DFT results

compound	space group	functional	remark	result
PbSnSTe	R3m	DFT-PBE	-	cell volume (hexagonal axes, 12 atoms) 356.2 Å³
Mo2SSe3	C2/m	r2SCAN+rVV10	-	cell volume 481.2 Å³; number of formula units Z 4
NbSnPtSe6	R3	BEEF-vdW	-	cell volume (hexagonal axes, Z = 3) 740.6 Å³
Sr2Cu3S2O3	Imm2	DFT (LDA)	-	cell volume 294.8 Å³; number of formula units Z 2
TiTa2O7	C2/c	DFT-PBE	-	cell volume 471.6 Å³; number of formula units Z 4
RbCuCl3	C2/c	r2SCAN+U+rVV10	-	cell volume (40 atoms) 989.6 Å³; volume per atom 24.74 Å³
La2Lu4O9	C2/m	DFT-r2SCAN	-	cell volume 427.2 Å³; number of atoms in the cell 30; volume per atom 14.24 Å³
WFeIr2	P4/mmm	DFT (LDA)	-	cell volume 53.09 Å³; number of atoms in the cell 4
AuCu4In	F-43m	BEEF-vdW	-	cell volume (24 atoms) 362.4 Å³; volume per atom 15.10 Å³
hexagonal CdS	-	PBEsol+D3(BJ)	-	cell volume 96.52 Å³; number of formula units Z 2; volume per atom 24.13 Å³
Sc4SbS4	I4/m	DFT-HSE06	-	cell volume (18 atoms) 380.0 Å³; volume per atom 21.11 Å³
BaNi2Ti2O7	I4/mmm	DFT-HSE06	not the ground state	cell volume 266.4 Å³; number of formula units Z 2; volume per atom 11.10 Å³
MnFe2In	P4/mmm	DFT-HSE06	doubtful	cell volume 63.62 Å³; number of formula units Z 1
ZrGeO4	P4/nbm	rigid-ion Morse (force field)	-	cell volume 124.6 Å³; number of formula units Z 2
Ba5Pb2Te4	R-3m	optB86b-vdW	-	cell volume (hexagonal axes, Z = 3) 1354 Å³
Cu2SiPAs	P4mm	PET-OMat-S (machine-learned potential)	-	cell volume 81.79 Å³; number of atoms in the cell 5
BaRu2SiC	Cmcm	DFT-PBEsol	-	cell volume 333.2 Å³; number of atoms in the cell 20
HgTe	F-43m	DFT-PBE	-	cell volume 294.9 Å³; number of atoms in the cell 8
Sr2TeBr2	C2/m	MACE-MPA-0+D3(BJ) (machine-learned potential)	-	cell volume 363.9 Å³; number of formula units Z 2; volume per atom 36.39 Å³
γ-La	-	DFT-PBE	-	cell volume (2 atoms) 78.40 Å³
HgGaI4	P-1	r2SCAN+D3(BJ)+SOC	-	cell volume (12 atoms) 469.6 Å³
CaHgO2	P63/mmc	DFT-r2SCAN	-	cell volume 138.0 Å³; number of formula units Z 2
CSi2	C2/m	PET-OMAD-S (machine-learned potential)	-	cell volume (Z = 4) 157.3 Å³
Al2BiSb	I-42d	r2SCAN+rVV10	-	cell volume 487.4 Å³; number of atoms in the cell 16; volume per atom 30.46 Å³